* AlCuLaO5Sr (Pbcm, #57): r²SCAN unit cell volume 476.6 Å³, number of formula units Z 4
* SiC (P63): HSEsol unit cell volume (76 atoms) 782.8 Å³
* In3S3Si4 (P-3m1, #164): r2SCAN+rVV10 unit cell volume 476.8 Å³, number of atoms in the cell 20, volume per atom 23.84 Å³
* defect chalcopyrite HgIn2Te4 (I-4, #82): PET-OMAD-S (machine-learned potential) unit cell volume 480.6 Å³, number of formula units Z 2, volume per atom 34.33 Å³
* Cd2SSe (R-3m): r²SCAN unit cell volume (hexagonal axes) 260.1 Å³, number of formula units Z 3, volume per atom 21.67 Å³
* BaF6Nb (R-3m, #166): r²SCAN unit cell volume (hexagonal axes) 574.3 Å³, number of atoms in the cell 24
* MoSe6W (Amm2, #38): rVV10 unit cell volume 409.7 Å³, number of formula units Z 2
* O2Pu2S (P-3m1, #164): r²SCAN unit cell volume 90.10 Å³, number of atoms in the cell 5